Simulation summary

1. tetragonal Nb5MoCo4 (P4/mmm): MACE-MPA-0 (machine-learned potential) cell volume 149.2 Å³, number of atoms in the cell 10
2. rhombohedral CsTl2InCl6 (R-3): r²SCAN+rVV10 volume of the unit cell (hexagonal axes) 995.7 Å³, number of formula units Z 3
3. orthorhombic SrCa5V4O14 (Amm2): r²SCAN volume of the conventional unit cell 552.2 Å³, number of atoms in the cell 48
4. tetragonal SrGa2S4 (I422): PET-MAD-S 1.6+D3(BJ) (machine-learned potential) unit-cell volume (Z = 2) 324.2 Å³
5. orthorhombic YGa3O6 (Pna21): r²SCAN unit cell volume 496.0 Å³, number of atoms in the cell 40, volume per atom 12.40 Å³
6. MoF5 (C2/m): r²SCAN unit cell volume 700.8 Å³, number of formula units Z 8
7. orthorhombic Nb2N (Pnnm): r²SCAN cell volume V 80.77 Å³, number of formula units Z 2
8. stannite Cu2ZnGeS4 (I-42m): r²SCAN+D3(BJ)-ATM cell volume (16 atoms) 292.8 Å³